When Zr2Cr4Si5 in Ibam, #72 is calculated with r²SCAN, the real dielectric function ε_1(633 nm) is 5.1 and the imaginary permittivity ε″ at 633 nm is 22.

When gasparite-(La) (LaAsO4) is calculated with r²SCAN, the Fröhlich α (electrons) is 2.57, the electron polaron binding energy is 138 meV, the electron effective mass including polaronic renormalisation is 0.94 m₀, the Fröhlich coupling constant α for holes is 6.24 and the mean LO phonon frequency ω_LO is 52 meV.

We ran r²SCAN+rVV10 on RbNa2Au3As2 in R-3m, #166 and found that its ΔE_hull is 0.0 meV per atom, its cohesion energy is 3.06 eV/atom, its density is 7.53 g/cc and its E_form (SOC) is -0.480 eV/atom.

We ran r²SCAN on CaPd4AlSn2 in R-3m and found that its second-order elastic constant C11 is 175 GPa, its second-order elastic constant C12 is 102 GPa, its second-order elastic constant C13 is 57.6 GPa, its second-order elastic constant C33 is 58.3 GPa, its second-order elastic constant C44 is 27.7 GPa and its second-order elastic constant C14 is -3.6 GPa.

We ran r²SCAN on BaRhAl4 in Pmma, #51 and found that its 450 nm reflectance is 51 %, its 550 nm reflectance is 49 %, its 633 nm reflectance is 47 % and its 650 nm reflectance is 48 %.

We ran r²SCAN shifted to the HSE06 gap on AcGaTiO5 in C2/c, #15 and found that its refractive index in the long-wavelength limit is 2.06, its high-frequency dielectric constant is 4.23, its n at 589 nm is 2.11, its static electronic birefringence is 0.080, its birefringence at 589 nm is 0.093 and its Abbe coefficient is 27.

When cubic K2TeCl6(211) (terminated by a half-occupied layer of Cl over KTeCl (out of K2TeCl2) and 4 Cl, from the bulk band edges) is calculated with r²SCAN+rVV10, the surface ionisation energy is 6.3 eV.

When Nb5Rh4Ir in P4/mmm, #123 is calculated with r²SCAN, the unscreened Drude plasma energy is 7.19 eV, the smallest eigenvalue of the unscreened plasma frequency tensor is 6.75 eV, the lowest plasmon energy is 12.31 eV, the solar absorptance α_s (opaque) is 34 %, the luminous transmittance T_lum for a 10 nm thin film is 12 % and the width of the energy range where the principal components of Re ε differ in sign is 0.00 eV.

When Bi2Sb2S3 in R-3m, #166 is calculated with r²SCAN + spin-orbit coupling (remark: The undoped crystal's own electrons and holes change the coefficient by 10 μV/K or more up to 10¹⁸ per cm³ at 300 K, up to 10²⁰ at 600 K and up to 10²⁰ at 900 K, and the second set's often at heavier doping and lower temperature too. Those values, of which some even have their sign reversed, hang on the gap, and on giving electrons and holes the same relaxation time. r2SCAN usually makes a gap too narrow. HSE06 gives these bands a gap of 0.20 eV), the thermopower of the undoped material at 300 K assuming DOS-proportional scattering is -102 uV/K, the thermopower of the undoped material at 600 K assuming DOS-proportional scattering is -48 uV/K and the thermopower of the undoped material at 900 K assuming DOS-proportional scattering is -30 uV/K.

When Ba4Ag3 in R-3m, #166 is calculated with r²SCAN, the mean net atomic charge of Ba from Bader analysis is 1.04 e and the mean net atomic charge of Ag from Bader analysis is -1.39 e.

When LiAlTeSe in Cc, #9 is calculated with r²SCAN+rVV10, the effective mass of holes at 3° to the c-axis is 0.57 m₀, the hole effective mass along b is 1.8 m₀ and the hole eff. mass (3° from bc-plane normal) is 4.9 m₀.

When MgSn5O6 in P4mm, #99 ((001) biaxial strain, ε_∥ = +2%, ε_⊥ = 0) is calculated with r²SCAN+D3(BJ), the hole eff. mass (directional harmonic avg.) is 1.451 m₀, the total energy per atom referenced to zero strain is 7.673 meV per atom and the mean in-plane stress σ_∥ (positive = tensile) is 3.709 GPa.

When Mg2NiRuAs2 in Ibam, #72 is calculated with r²SCAN, the real dielectric function ε_1(633 nm) is 4.0 and the imaginary permittivity ε″ at 633 nm is 9.2.

When K3Tl2AuO2Te in P-4m2, #115 is calculated with r²SCAN, the average electron effective mass is 0.58 m₀.

When Mn2FeMoO6 in P1, #1 is calculated with r²SCAN+U, the absolute difference between majority- and minority-spin VBM energies is 0.47 eV and the opposite-spin CBM relative to the overall CBM is 0.87 eV.

We ran r²SCAN+rVV10 on HoYAg2Te4 in Cmm2, #35 and found that its hole effective mass along [001] is 0.36 m₀, its effective mass of holes in the a direction is 0.49 m₀ and its hole effective mass along b is 0.50 m₀.